First-principles data

Task: estimate the r2SCAN+rVV10 result for MgTi [P4/nmm, No. 129].
Answer: conventional cell volume 77.20 Å³, number of atoms in the cell 4 and volume per atom 19.30 Å³

Q: What does PET-OMat-S (machine-learned potential) give for InAl7As7Bi [Cm, No. 8]?
A: The unit cell volume is 808.4 Å³ and the number of atoms in the cell is 32.

Q: What does DFT (LDA) give for Mg2Sn4Se5Te [P3m1]?
A: The unit cell volume (12 atoms) is 299.5 Å³.

Q: What does DFT-r2SCAN give for elpasolite K2NaInF6?
A: The unit cell volume is 622.8 Å³, the number of formula units Z is 4 and the volume per atom is 15.57 Å³.

Q: What does r2SCAN+U+rVV10 give for Fe2PdCl6 [C2/c]?
A: The unit cell volume is 857.5 Å³ and the number of formula units Z is 4.

Q: What does DFT-PBE give for Y2W3Si4 [P21/c, No. 14]?
A: The cell volume is 303.1 Å³, the number of atoms in the cell is 18 and the volume per atom is 16.84 Å³.

Task: estimate the DFT-r2SCAN result for MgPbSe2 [I-42d, No. 122].
Answer: unit cell volume 516.9 Å³ and number of atoms in the cell 16

Task: estimate the DFT-r2SCAN result for Zn3CdHg2S6 [P1].
Answer: unit cell volume (12 atoms) 269.3 Å³

Task: estimate the MACE-MPA-0 (machine-learned potential) result for Ca3NbCAs2 [P-6m2, No. 187].
Answer: unit cell volume (7 atoms) 159.2 Å³

Task: estimate the DFT-PBEsol result for CaCo4O8 [R-3m, No. 166].
Answer: cell volume V (hexagonal axes, 39 atoms) 435.2 Å³

Q: What does DFT-HSE06 give for HZO [P-4m2, No. 115]?
A: The unit cell volume (6 atoms) is 66.60 Å³.

Task: estimate the SOGGA result for Ca3CePd4 [P4/mmm, No. 123].
Answer: cell volume (Z = 1) 168.6 Å³

Task: estimate the PBE+D3(BJ) result for WSSe [R3m, No. 160].
Answer: volume of the unit cell (hexagonal axes) 166.2 Å³ and number of formula units Z 3

Q: What does DFT-r2SCAN give for lanthanum ferrite [Imma, No. 74]?
A: The unit-cell volume (Z = 4) is 241.8 Å³.

Task: estimate the DFT-r2SCAN result for Zr5C4 [R-3m, No. 166].
Answer: cell volume V (hexagonal axes, Z = 3) 393.4 Å³

Task: estimate the DFT-PBEsol result for NiAs-type niobium monosulfide.
Answer: unit cell volume (4 atoms) 60.51 Å³

Q: What does PET-OMat-S (machine-learned potential) give for Al3Sb2As [I-4m2, No. 119]?
A: The volume of the unit cell is 334.6 Å³ and the number of atoms in the cell is 12.

Q: What does DFT (LDA) give for sodium tetrathiotantalate [P-43m, No. 215]?
A: The unit-cell volume is 303.9 Å³ and the number of atoms in the cell is 8.

Q: What does DFT-PBEsol give for CuAu-type InGaAs2?
A: The cell volume is 101.6 Å³ and the number of formula units Z is 1.

Task: estimate the MACE-MPA-0 (machine-learned potential) result for MgAg2SnSSe3 [Cm, No. 8].
Answer: unit-cell volume 437.7 Å³ and number of formula units Z 2

Task: estimate the SevenNet-l3i5 (machine-learned potential) result for Ca2CuO2F2 [I4/mmm, No. 139].
Answer: conventional cell volume 184.8 Å³ and number of atoms in the cell 14

Q: What does r2SCAN+U give for RbFeRh2O6 [R-3, No. 148]?
A: The cell volume V (hexagonal axes, Z = 3) is 482.1 Å³ and the volume per atom is 16.07 Å³.

Task: estimate the DFT-r2SCAN result for Zr4Ge3Si5 [Amm2, No. 38].
Answer: unit cell volume 415.7 Å³ and number of atoms in the cell 24

Task: estimate the DFT-PBEsol result for TaNbP2 [Imm2, No. 44].
Answer: unit cell volume (8 atoms) 124.3 Å³

Task: estimate the DFT-r2SCAN result for Sc2CoSi2 [P4/mbm].
Answer: conventional cell volume (10 atoms) 157.6 Å³

Q: What does DFT-PBE give for Dy3Tb5FeAl3 [P63mc, No. 186]?
A: The volume of the unit cell is 619.7 Å³, the number of atoms in the cell is 24 and the volume per atom is 25.82 Å³.

Task: estimate the DFT-PBEsol result for SrAg4P2 [R-3m, No. 166].
Answer: cell volume V (hexagonal axes, 21 atoms) 399.6 Å³

Q: What does DFT-r2SCAN give for Pb4Ge2SeTe5 [P3m1, No. 156]?
A: The volume of the conventional unit cell is 380.4 Å³ and the number of atoms in the cell is 12.

Q: What does MACE-MPA-0 (machine-learned potential) give for β-copper pyrophosphate [C2/m, No. 12]?
A: The unit cell volume is 260.7 Å³ and the number of atoms in the cell is 22.

Q: What does optB88-vdW give for CuSbI [R-3m]?
A: The unit-cell volume (hexagonal axes) is 548.1 Å³, the number of atoms in the cell is 18 and the volume per atom is 30.45 Å³.

Q: What does EAM (force field) give for TiW6 [C2/m]?
A: The unit cell volume (14 atoms) is 225.8 Å³.

Task: estimate the r2SCANh result for Na3AlP2 [Ibam, No. 72].
Answer: volume of the conventional unit cell (Z = 4) 533.8 Å³